1. Hf2Ge in I4/mcm: r2SCAN c-axis resistivity–mean free path product 11.22 10⁻¹⁶ Ω m²
2. AuCuPd2 in P3m1, at the lattice parameters of Pd2CuIn: r2SCAN c-axis resistivity–mean free path product 15.88 10⁻¹⁶ Ω m²
3. LaIn2 in P63/mmc: PBEsol c-axis resistivity–mean free path product 12.21 10⁻¹⁶ Ω m²
4. L10 CuNi: r2SCAN c-axis resistivity–mean free path product 8.816 10⁻¹⁶ Ω m²
5. hcp magnesium in P6_3/mmc: PBE c-axis resistivity–mean free path product 8.668 10⁻¹⁶ Ω m²
6. GeMoW in P3m1: PBEsol c-axis resistivity–mean free path product 19.61 10⁻¹⁶ Ω m²
7. anti-CdI2-type silver subfluoride: PBEsol c-axis resistivity–mean free path product 70.06 10⁻¹⁶ Ω m²
8. Be in P63/mmc: PBEsol c-axis resistivity–mean free path product 25.16 10⁻¹⁶ Ω m²